First-principles data

AsCrMnO6 (space group P4_2nm)
functional: r2SCAN+U
volume of the unit cell: 169.2 Å³
number of atoms in the cell: 18
volume per atom: 9.400 Å³

F6LiRu (space group P312)
functional: vdW-DF-C09
volume of the unit cell (Z = 1): 93.70 Å³
volume per atom: 11.71 Å³

La3N4Zr (space group R-3m)
functional: DFT-r2SCAN
volume of the unit cell (hexagonal axes): 396.5 Å³
number of formula units Z: 3

Br6LuNa3 (space group P-31c)
functional: DFT-PBE
volume of the unit cell: 646.6 Å³
number of formula units Z: 2

Na2Nb4O11 (space group P1)
functional: DFT-r2SCAN
volume of the unit cell (Z = 2): 436.2 Å³

As2B5GaN4 (space group Amm2)
functional: GFN1-xTB (tight binding)
volume of the unit cell (24 atoms): 298.3 Å³

CdPbSn2Te4 (space group P2/m)
functional: PET-OMAD-S (machine-learned potential)
volume of the unit cell: 244.6 Å³
number of formula units Z: 1

AgInMg2Se4 (space group I-42m)
functional: DFT-PBEsol
volume of the unit cell: 427.2 Å³
number of formula units Z: 2

ω-Ti
functional: DFT-r2SCAN
volume of the unit cell (3 atoms): 51.10 Å³

BGe2Sc2 (space group I4/mmm)
functional: DFT-PBEsol
volume of the unit cell: 181.1 Å³
number of formula units Z: 2

CdZnSSe (space group P3m1)
functional: PET-MAD-S 1.6 (machine-learned potential)
volume of the unit cell: 95.89 Å³
number of formula units Z: 1

LaPtSc (space group I4/mmm)
functional: BEEF-vdW
volume of the unit cell (Z = 4): 303.5 Å³

AgCu2InSe4Ti (space group P-42m)
functional: PET-OMat-S (machine-learned potential)
volume of the unit cell: 234.2 Å³
number of atoms in the cell: 9
volume per atom: 26.02 Å³

CsCuF3 (space group P4/mbm)
functional: DFT-HSE06
volume of the unit cell (10 atoms): 171.0 Å³

In (space group C2/m)
functional: DFT-PBE
volume of the unit cell: 55.61 Å³
number of atoms in the cell: 2

Ni5O15Sb4 (space group P2_1)
functional: DFT-HSE06
volume of the unit cell: 583.2 Å³
number of formula units Z: 2

As4O3S3 (space group R-3)
functional: r2SCAN+D4
volume of the unit cell (hexagonal axes, 60 atoms): 1340 Å³

Ru (space group Fm-3m)
functional: DFT-PBE
volume of the unit cell (4 atoms): 55.15 Å³

PaZr (space group P4/mmm)
functional: DFT-r2SCAN
volume of the unit cell: 48.34 Å³
number of atoms in the cell: 2

AlPt6Sc (space group P4/mmm)
functional: DFT-HSE06
volume of the unit cell (Z = 1): 121.0 Å³
volume per atom: 15.13 Å³

Ca2MgSi3 (space group R-3m)
functional: DFT-r2SCAN
volume of the unit cell (hexagonal axes, 18 atoms): 358.0 Å³
volume per atom: 19.89 Å³

δ3-MoN
functional: r2SCAN+D4
volume of the unit cell (16 atoms): 159.4 Å³
volume per atom: 9.960 Å³

half-Heusler BiErPd
functional: DFT-PBEsol
volume of the unit cell (Z = 4): 285.2 Å³

Ac2C2I (space group C2/c)
functional: optB86b-vdW
volume of the unit cell: 514.2 Å³
number of atoms in the cell: 20